NiRu2W [#123] by HSE03 → lowest zone-center optical phonon frequency (negative if imaginary) 105.5 cm-1
CuInSc [#189] by DFT (r2SCAN) → interband ε2 at 0.5 eV 16, interband ε2 at 0.75 eV 34, interband ε2 at 1 eV 48, interband ε2 at 1.25 eV 43, interband ε2 at 1.5 eV 25, interband ε2 at 2 eV 21
Si2Te3 [#162], at 600 K by r2SCAN+rVV10 → lattice thermal conductivity 1.7 W m-1 K-1, κL (isotopically pure) 1.7 W m-1 K-1, lattice thermal conductivity at a grain size of 100 nm 1.4 W m-1 K-1, thermal diffusivity of the lattice 1.2 mm²/s, constant-volume volumetric heat capacity ρc_v 1.44 MJ/(m³ K), heat-capacity-weighted mean anharmonic linewidth relative to frequency (%) 6.9
N4NpPuSr2 [#10] by DFT (r2SCAN) → ΔEf -1.3 eV atom⁻¹
NiFe3Sn2(PO4)6 [R3] by hybrid DFT (HSE06) → calculated Eg (direct) 1.12 eV, calculated band gap in the presence of spin-orbit coupling 1.09 eV
B19 PtV, (011) slab by DFT (r2SCAN) → surface energy per unit area 2.4 J/m2
AgScYZn [#216] by DFT (r2SCAN) → absorption cross section per unit volume of a small sphere in water from 400 to 700 nm 23 μm²/μm³, absorption cross section per unit volume of a small sphere in water from 700 to 1350 nm 8.8 μm²/μm³
FeCr2O4 [Fd-3m] by HSEsol → unit-cell parameter a 8.293 angstrom; vs experimental value: a = 8.344 Å (chromite)
CMgTiZr2 [#123] by DFT (r2SCAN) → bulk modulus 126 GPa
AgCl6IrTl2 [#225] by hybrid DFT (HSE06) → calculated electronic band gap 2.2 eV
Mg2ZnWN4 [I-42m] by DFT (r2SCAN) → clamped-ion dielectric permittivity ε(∞) 5.21, ionic permittivity 5.05, refr. index 2.28, birefringence magnitude 0.196, electronic zero-frequency reflectivity R(0) 0.153, high-frequency polarizability α∞ 14.1 Å³ per formula unit
CuFe2O4 [#91] by r2SCAN+U → calculated Eg (direct) 0.58 eV